Calculated properties

Formula  Space group  System  Method  Result
Nb5Pd2  I4/mmm, no. 139  (100)-oriented surface, 4.9 Å thin film  PET-OMat-S (machine-learned potential)  surface energy 2.13 J/m2
CuAg2Al6  Immm, no. 71  -  r2SCAN  unscreened plasma energy of free electrons 7.25 eV; least unscreened plasma energy over polarisations 6.52 eV; lowest plasmon 14.94 eV; sunlight absorbed by an opaque piece 31 %; daylight through a 10 nm film 31 %; width of hyperbolic range 0.00 eV
V2Fe2PtNi3  I4mm, no. 107  at the lattice parameters of Mn2Fe2PtNi3  PBEsol  elastic constant C13 205.6 GPa; elastic constant C33 401.8 GPa; elastic constant C44 165.4 GPa; largest spin moment on one atom 2.447 μB; Poisson's ratio (Hill average) 0.304; longitudinal speed of sound in a polycrystal 6.213 km/s
MnFe(BO3)2  P-1  -  r2SCAN+U  electron mass (at 6° from [01−1]) 0.73 m_e; electron mass (at 10° from [111]) 0.86 m_e; electron mass (at 20° from the normal to the bc plane) 6.8 m_e
Tm2Au2In  P4/mbm, no. 127  -  r2SCAN  states at Fermi level with spin-orbit coupling 0.53 per eV per atom
AgInTeS  I212121  -  r2SCAN and r2SCAN+rVV10  largest electrons' part of the Pockels coefficient 3.03 pm/V
Al8C3N4  R-3m, no. 166  -  HSE06 with spin–orbit coupling  undoped conductivity over relaxation time (300 K) 47 ×10¹⁸ per Ω m s; undoped conductivity over relaxation time (600 K) 47 ×10¹⁸ per Ω m s; undoped conductivity over relaxation time (900 K) 48 ×10¹⁸ per Ω m s
MgCr2F12  P-1, no. 2  -  HSE06  electronic permittivity 2.60; refractive index 1.61; birefringence 0.022; reflectance below the gap 0.055; electronic polarisability 14.6 Å³ per formula unit